DFT results

Calculations on NaAg<sub>3</sub>ZrTe<sub>4</sub> (sodium silver zirconium telluride) (P-43m) with r2SCAN+rVV10 yield an incompressibility of 32 GPa. Calculations on a-In<sub>0.46</sub>Sn<sub>0.29</sub>Si<sub>0.25</sub>O<sub>1.77</sub> with r2SCAN with HSE06's shift (remark: a learned potential made the glass) yield a n (λ = 633 nm) of 1.943. Calculations on the N<sub>O</sub> defect in BaTa<sub>2</sub>O<sub>6</sub> (barium tantalum oxide) (P-31m) with r2SCAN with HSE06 band edges (remark: further charges may be stable) yield a 0–0 transition energy for electron capture starting from charge state 0 of 4.16 eV, a Franck-Condon shift d<sub>FC</sub> for capture of an electron by a center of charge 0 of 1.68 eV, a mean phonon energy of the q → q − 1 electron-capture transition with q = 0 of 49 meV, a lower bound to the Huang-Rhys S factor for electron capture at a centre in charge state 0 of 34.0, a classical barrier for electron capture by multiphonon emission at a center of charge 0 of 0.92 eV and an emission peak energy for radiative electron capture in charge state 0 of 2.49 eV. Calculations on the V-Fe compound V<sub>7</sub>Fe (I4/mmm) with r2SCAN meta-GGA yield a critical temperature for antiferromagnetic order of 134 K, a mean-field critical temperature of 242 K, a Curie–Weiss temperature of -504 K, a magnon bandwidth of 200 meV and a maximum spin-wave velocity of 43 km/s. With DFT (PBEsol), we obtain for Mg<sub>5</sub>Nb<sub>3</sub>O<sub>12</sub> (magnesium niobium oxide) (R3c) a modulus of rigidity (G) of 78 GPa and a Young's modulus of 202 GPa. Calculations on BaPt(AsO<sub>4</sub>)<sub>2</sub> (C2/m) with r2SCAN meta-GGA yield a high-frequency dielectric constant of 3.80, an ionic dielectric constant of 6.56, a real part of the refractive index of 1.95, an optical birefringence of 0.117, a reflectivity below the band gap of 0.104 and an electronic part of the polarisability (α<sub>el</sub>) of 20.1 Å³ per formula unit. Calculations on Ca<sub>5</sub>Bi<sub>3</sub>O (calcium bismuth oxide) (I4/mcm) with r2SCAN+rVV10 yield a N(E<sub>F</sub>) of 0.31 per eV per atom. Calculations on Sc3Te2Se (P-3m1) (-3% uniaxial strain along [0001]) with r2SCAN meta-GGA yield a lowest q = 0 optical phonon frequency ν<sub>opt</sub> (minus sign if imaginary) of 100.0 cm-1. With GW (G₀W₀@r2SCAN), we obtain for AgBi<sub>4</sub>F<sub>13</sub> (silver bismuth fluoride) (I-4) a computed minimum direct energy gap of 7.06 eV, a QP weight at the VBM of 0.79, a CBM quasiparticle weight Z of 0.84, a computed E<sub>g</sub> (with SOC) of 6.14 eV and a computed smallest direct gap including spin–orbit coupling (SOC) of 6.20 eV. With r2SCAN+U, we obtain for Ca<sub>3</sub>CoRhO<sub>6</sub> (calcium cobalt rhodium oxide) (C2/c) a 3d-projected electron count per Co site in the occupied bands of 7.2, an occupied Co 3d band center relative to the valence band maximum of -3.71 eV, a 4d-projected electron count per Rh site in the occupied bands of 7.0, an occupied Rh 4d band center relative to the valence band maximum of -3.57 eV, a 2p-projected electron count per O site in the occupied bands of 5.2 and an occupied O 2p band center relative to the valence band maximum of -3.18 eV. With r2SCAN meta-GGA, we obtain for the Ca-Pt-Zn-Ga compound Ca<sub>2</sub>Pt<sub>3</sub>ZnGa<sub>4</sub> (P-4m2) a worst-axis ρ<sub>0λ</sub> of 29.1 ×10⁻¹⁶ Ω m². With DFT (PBEsol), we obtain for Ca<sub>5</sub>NbO<sub>6</sub> (calcium niobium oxide) (C2/m) (+2.4% uniaxial strain parallel to [100]) a computed energy band gap of 0.00 eV.